Simulation summary

PET-OMat-S (machine-learned potential) gives TaRu5Al4 [P4/mmm] a unit cell volume (10 atoms) of 141.3 Å³. r2SCAN+rVV10 gives RuAsTe [P2_1/c] a unit cell volume (Z = 4) of 236.6 Å³. r2SCAN gives LiYMgWO6 [P2_1] a unit cell volume (20 atoms) of 223.0 Å³. HSE06 predicts that Cd2Zn3Te2O3 [P1] has a unit cell volume (Z = 1) of 188.6 Å³. SevenNet-l3i5 (machine-learned potential) gives PdIn2 [P4/mmm] a unit cell volume of 66.73 Å³, a number of atoms in the cell of 3 and a volume per atom of 22.24 Å³. r2SCAN+rVV10 predicts that Sc3SnN [Pm-3m] has a unit cell volume of 87.10 Å³ and a number of formula units Z of 1. r2SCAN+rVV10 predicts that CuGaGeTe4 [I-4] has a unit cell volume (14 atoms) of 405.0 Å³ and a volume per atom of 28.93 Å³. revPBE gives α-InCl [P2_13] (remark: it relaxed far from the starting structure) a unit cell volume of 2550 Å³, a number of atoms in the cell of 64 and a volume per atom of 39.85 Å³. PBEsol predicts that ZrCu2Sn [P6_3/mmc] has a unit cell volume of 131.7 Å³ and a number of formula units Z of 2. r2SCAN gives Y2Mo4O15 [P21/c] a unit cell volume of 669.1 Å³, a number of atoms in the cell of 42 and a volume per atom of 15.93 Å³. PBEsol predicts that IrCoAl2 [P2_1] has a unit cell volume (8 atoms) of 103.6 Å³. AM05 gives Ba2H3Br [P-3m1] a unit cell volume of 127.8 Å³ and a number of atoms in the cell of 6. PET-OMAD-S (machine-learned potential) predicts that Sc2Y2GaN5 [R-3m] has a unit cell volume (hexagonal axes) of 360.6 Å³, a number of atoms in the cell of 30 and a volume per atom of 12.02 Å³. PET-OMat-S (machine-learned potential) gives RhCo6Pt [P-6m2] a unit cell volume (8 atoms) of 95.46 Å³ and a volume per atom of 11.93 Å³. SCAN+rVV10 gives Hf2VMo2 [R-3m] a unit cell volume (hexagonal axes, Z = 3) of 252.4 Å³. HSE06 gives La2NiPtZn [Cm] a unit cell volume of 218.4 Å³ and a number of formula units Z of 2. r2SCAN gives Na3GaCr2Se6 [C2/m] a unit cell volume (24 atoms) of 504.0 Å³. r2SCAN+rVV10 predicts that HgZn2Te3 [Cmc2_1] has a unit cell volume of 724.1 Å³ and a number of atoms in the cell of 24. PET-OMAD-S (machine-learned potential) gives Na8Mg3InPb4 [P-6m2] a unit cell volume of 461.1 Å³, a number of formula units Z of 1 and a volume per atom of 28.82 Å³. WC gives hexagonal LiO a unit cell volume of 64.98 Å³ and a number of atoms in the cell of 8. r2SCAN predicts that BaLaIn4 [Pmma] has a unit cell volume of 368.3 Å³, a number of formula units Z of 2 and a volume per atom of 30.69 Å³. r2SCAN predicts that VCrGeC [P6_3mc] has a unit cell volume of 94.96 Å³ and a number of formula units Z of 2. PET-MAD-S 1.6 (machine-learned potential) predicts that Cs2RbAsF6 [Fm-3m] has a unit cell volume of 837.2 Å³ and a number of formula units Z of 4. r2SCAN predicts that LaCu2Sb2 [Cmcm] has a unit cell volume (Z = 4) of 448.8 Å³ and a volume per atom of 22.44 Å³. revTPSS predicts that A15-type V3Ge has a unit cell volume of 104.8 Å³, a number of formula units Z of 2 and a volume per atom of 13.10 Å³. PET-OMAD-S (machine-learned potential) gives In4PBi2Sb [I-4] a unit cell volume of 535.2 Å³ and a number of atoms in the cell of 16. r2SCAN+rVV10 predicts that rock-salt SnTe [Fm-3m] has a unit cell volume of 253.6 Å³ and a number of formula units Z of 4. r2SCAN gives NiPt2Cu5 [Pmmm] a unit cell volume (8 atoms) of 100.1 Å³ and a volume per atom of 12.51 Å³. PBEsol predicts that Zr4AgSnC2 [P-6m2] has a unit cell volume of 137.8 Å³ and a number of formula units Z of 1. MACE-MPA-0 (machine-learned potential) gives Ti3MoCo2Si2Ge [Ima2] a unit cell volume of 499.7 Å³ and a number of atoms in the cell of 36. HSE06 predicts that hedenbergite (CaFeSi2O6) has a unit cell volume of 454.8 Å³, a number of formula units Z of 4 and a volume per atom of 11.37 Å³. r2SCAN gives calcium ferrite-type NaScTiO4 a unit cell volume of 311.4 Å³, a number of atoms in the cell of 28 and a volume per atom of 11.12 Å³.